LiAuMoO₄ [I4̄, no. 82] by PBEsol => cell volume (14 atoms) 213.2 Å³
SrMgAgN [F-43m] by PBE => conventional cell volume (Z = 4) 314.6 Å³
Ba₂NiPaO₆ [Fm3̄m, no. 225] by r2SCAN+U => cell volume V (Z = 4) 580.4 Å³
KCuThSe₃ [P2₁/m, no. 11] by r²SCAN => volume of the unit cell 349.8 Å³, number of atoms in the cell 12
La₃Pt₄Zn₇ [Immm, no. 71] by r²SCAN => unit cell volume (28 atoms) 538.2 Å³
LaPtP [I4₁md, no. 109] by HSE06 => unit cell volume 252.3 Å³, number of atoms in the cell 12, volume per atom 21.03 Å³
WMoS₂Se₂ [Pm, no. 6] by PBE+D3(BJ) => volume of the unit cell 223.7 Å³, number of atoms in the cell 12
TiPtCo₂ [P2₁/m, no. 11] by r²SCAN => volume of the unit cell 104.9 Å³, number of formula units Z 2, volume per atom 13.12 Å³
UAu2Sn [I4/mmm] by r²SCAN => cell volume V (Z = 2) 177.7 Å³, volume per atom 22.21 Å³
K₂PtSb₂ [Cmcm, no. 63] by MACE-MPA-0+D3(BJ) (machine-learned potential) => volume of the conventional unit cell (Z = 4) 625.9 Å³, volume per atom 31.30 Å³
MgYPdAg [F-43m] by PBEsol => volume of the unit cell 311.5 Å³, number of atoms in the cell 16
LaAsS [Pnma, no. 62] by r²SCAN => unit cell volume 583.0 Å³, number of atoms in the cell 24, volume per atom 24.29 Å³
Al₂SiO₅ [Pnnm, no. 58] by SevenNet-0 (machine-learned potential) => cell volume (32 atoms) 353.0 Å³, volume per atom 11.03 Å³
Ga₄PAs₂Sb [Cm, no. 8] by PBEsol => cell volume 374.1 Å³, number of atoms in the cell 16, volume per atom 23.38 Å³
C₄H₆Te₄ [P2₁/c, no. 14] by HSE06+D3(BJ) => unit-cell volume (Z = 2) 398.1 Å³
RbTaSBr₄ [C2, no. 5] by rVV10 => volume of the unit cell 433.0 Å³, number of atoms in the cell 14